## C9H16N2O4S (P21)
r2SCAN+rVV10 results
electrons per atom (filled shells, N 2p): 3.9
band centre from the valence band top (filled shells, N 2p): -5.09 eV
electrons per atom (filled shells, S 3p): 1.9
band centre from the valence band top (filled shells, S 3p): -6.86 eV

## Sr3PdGe3 (C2/m)
r²SCAN results
states at the Fermi level per eV per atom of its element (Sr 4d): 0.27
states at the Fermi level per eV per atom of its element (Pd 4d): 0.28
states at the Fermi level per eV per atom of its element (Ge 4s): 0.017
states at the Fermi level per eV per atom of its element (Ge 4p): 0.43

## BiZnO3 (R3)
r²SCAN results
remark: signs depend on the cell's orientation
piezoelectric strain coefficient (d11): -9.7 pC/N
piezoelectric strain coefficient (d14): 17.7 pC/N
piezoelectric strain coefficient (d15): -25.7 pC/N
piezoelectric strain coefficient (d22): 3.4 pC/N
piezoelectric strain coefficient (d31): -3.9 pC/N
piezoelectric strain coefficient (d33): -0.9 pC/N

## litharge (lead monoxide)
optB88-vdW results
lowest optical phonon at the zone centre (negative if imaginary): 81.79 cm⁻¹